Calculated properties

According to PET-OMat-S (machine-learned potential), CoMn4Li7O12 in C2, No. 5 (remark: not the ground state) has a cell volume V (48 atoms) of 424.5 Å³ and a volume per atom of 8.844 Å³.

At the r2SCAN+U+rVV10 level, WOI3 in P42/mnm shows a unit cell volume of 609.6 Å³ and a number of atoms in the cell of 20.

According to r2SCAN meta-GGA, BaTiS3 in Cmmm has a unit cell volume (Z = 4) of 454.2 Å³ and a volume per atom of 22.71 Å³.

According to DFT-LDA, Ruddlesden–Popper Ti2Sr3O7 in I4/mmm, No. 139 has a conventional cell volume (24 atoms) of 298.6 Å³.

At the r2SCAN meta-GGA level, Al2KSbO6 in C2/m, No. 12 shows a conventional cell volume (Z = 2) of 286.8 Å³.

According to r2SCAN+rVV10, RbSiAsS4 in P2_1/m, No. 11 has a volume of the conventional unit cell of 359.9 Å³ and a number of formula units Z of 2.

At the DFT (PBEsol) level, NiRuGeSi in P2_1, No. 4 shows a cell volume of 101.1 Å³ and a number of atoms in the cell of 8.

According to r2SCAN meta-GGA, Ga5Sb3S in P6_3/mcm, No. 193 has a unit cell volume of 404.5 Å³ and a number of atoms in the cell of 18.

At the DFT (PBEsol) level, RuIrMo6Nb8 in Fmmm, No. 69 shows a cell volume V (Z = 4) of 1032 Å³ and a volume per atom of 16.12 Å³.

At the DFT-LDA level, Al5InSb4As2 in Cm shows a unit cell volume of 648.9 Å³ and a number of formula units Z of 2.

At the r2SCAN meta-GGA level, Sn4SiGe3 in R3m, No. 160 shows a unit cell volume (hexagonal axes) of 683.8 Å³, a number of formula units Z of 3 and a volume per atom of 28.49 Å³.

According to r2SCAN meta-GGA, cubic perovskite KMnF3 in Pm-3m has a volume of the conventional unit cell of 73.40 Å³ and a number of atoms in the cell of 5.